Calculated properties

HSE06 hybrid DFT run on BaNiO3 (space group P63mc) finished: calculated smallest direct gap = 3.179 eV
r2SCAN meta-GGA run on Hf2Zr3Cu3 (space group Immm) finished: net spin moment (with spin-orbit coupling) = 1.73 μB per formula unit
r²SCAN+rVV10 run on AgBi₅Te₈ (space group #216) finished: energy above hull = 90 meV/atom, cohesive energy = 2.72 eV/atom, density = 6.87 g/cm³, formation energy with spin-orbit coupling = -0.083 eV/atom
r²SCAN+rVV10 run on SrCN₂ (011̄2) covered by ZnO (112̄0) finished: work of separation = 0.899 J/m², shortest distance across = 2.09 Å, interface dipole = 1.26 eV
r2SCAN meta-GGA run on AlPSeZn (space group #160) (remark: without LO-TO splitting) finished: highest zone-center phonon = 437 cm-1
r2SCAN meta-GGA run on C₃Mn₂Th₂ (space group #12) finished: bulk modulus = 117 GPa
r2SCAN meta-GGA run on Sr4FeIrO8 (space group Cmmm) (remark: the magnetic order is undecided) finished: largest atomic moment = 3.80 μB
r2SCAN meta-GGA run on La₃Pd₄Zn₂ (space group #12) finished: electrons per atom (filled shells, Zn 3d) = 10, band centre from the Fermi level (filled shells, Zn 3d) = -7.29 eV
r2SCAN meta-GGA run on CmO(OH) (space group P21/m) finished: nearest neighbours (O–H) = 0.96 Å, nearest neighbours (Cm–O) = 2.34 Å
r²SCAN+rVV10 run on Br₄Gd₃NpO₄ (space group #38) finished: magnetic moment = 0.00 μB/atom
HISS run on Br₂Cl₄KMoRb (space group #5), uniaxial strain ε = +2.4% along [001] finished: calculated band gap = 2.18 eV
r²SCAN+rVV10 shifted to the HSE06 gap run on AsHK₂Sn (space group #11) finished: refractive index at long wavelengths = 2.51, electronic permittivity = 6.31, refractive index at 589 nm = 2.91, birefringence at long wavelengths = 0.581, birefringence at 589 nm = 1.113, onset of direct absorption at 1 per μm = 1.28 eV